Computed values

MgNiIr in Imma by DFT-r2SCAN => unscreened free-carrier plasma energy ħω_p 4.26 eV, lowest principal unscreened plasma frequency 3.63 eV, first (lowest) plasmon energy 17.02 eV, plasmonic figure of merit −ε′/ε″ at 633 nm 0.50, solar absorptance at zero transmittance 32 %, visible light transmittance of a 10 nm film 20 %
Ca₂ScPt₄Al₃ in P-4m2 by DFT-r2SCAN => Sc 3d orbital occupancy per atom 1.8, occupied Sc 3d band center relative to the Fermi level -2.68 eV, Pt 5d orbital occupancy per atom 9.1, occupied Pt 5d band center relative to the Fermi level -3.89 eV, Al 3p orbital occupancy per atom 2.4, occupied Al 3p band center relative to the Fermi level -3.29 eV
CaSrMgMoO6 in F-43m by DFT-r2SCAN => lowest zone-center optical phonon frequency (negative if imaginary) -181.2 cm-1, average electronic part of the relative permittivity 4.498, directionally averaged long-wavelength refractive index 2.121, birefringence Δn (ne − no) 0.000
Ag3Co2Br8 in C2/m by r2SCAN+U+rVV10 => E_form -0.47 eV atom⁻¹
MnP-type NiSi, dilute Sn dopant by DFT-r2SCAN (remark: it replaces Si; with a chemical potential of -0.31 eV for the replaced atom) => dissolution energy from the elemental solute 1.08 eV
WCoP₂ in P6₃/mmc, (10-14) facet, top layer P, then P and W₂Co₂ by DFT-r2SCAN => work function Φ 5.00 eV
LaLuCo₂Si₂ in Imma by PBEsol+DMFT => long-time d-shell moment in the paramagnet (maximum over sites) 0.150 μ_B, maximum instantaneous local moment of a d shell 1.386 μ_B, quasiparticle mass renormalisation 1.183
Ni₄Au₂Ge₇ in C2/m by DFT-r2SCAN => Drude plasma frequency 4.12 eV, rms electron group velocity at EF 5.95 ×10⁵ m/s, ρ0λ product 19.0 ×10⁻¹⁶ Ω m², lowest free-carrier plasma energy 2.56 eV, Drude plasma energy (maximum over directions) 5.47 eV, ρλ product along the best axis 11.9 ×10⁻¹⁶ Ω m²
Rb₃CaCe₃S₈ in R-3m by r2SCAN+rVV10 => net magnetic moment μ 0.07 μ_B/atom
LiBaAlP₂ in C2/m by DFT-r2SCAN => electron effective mass 0.41 m0
Zr₇O₁₁N₂ in P1 by DFT-r2SCAN => Raman shift of the strongest line 106 cm-1, area fraction of the most intense Raman line in per cent 5, Raman scattering efficiency S of the strongest mode 63 ×10⁻⁹ per cm per sr, total Raman scattering efficiency S 1400 ×10⁻⁹ per cm per sr, orientationally averaged clamped-ion permittivity 5.54
Ti₆AlP₂ in P-62m by DFT-r2SCAN => worst-axis ρ0λ 43.3 ×10⁻¹⁶ Ω m²
ZnVAlO4 in Imma, Mg substituting for V, 1 in 4 by DFT-PBEsol => DOS within ~0.4 eV of EF 0.305 states/eV per atom, spin polarization P close to the Fermi level 99.20 %, total spin moment per cell 5 μ_B, maximum spin magnetic moment on a single atom 1.439 μ_B
K3Ca2SnCl9 in P-3m1 by r2SCAN+rVV10 => Bader partial charge averaged over K sites 0.91 e, Bader partial charge averaged over Ca sites 1.57 e, Bader partial charge averaged over Sn sites 1.38 e, Bader partial charge averaged over Cl sites -0.81 e
Bi₂HgF₁₂ in P-1 by DFT-HSE06 => calculated min. direct gap 3.54 eV, calculated energy gap including spin-orbit interaction 3.43 eV, calculated spin-orbit-corrected direct band-gap energy 3.43 eV
Ag₂BiSbS₂Cl₄ in Amm2 by DD-r2SCANH => calculated bandgap energy 1.91 eV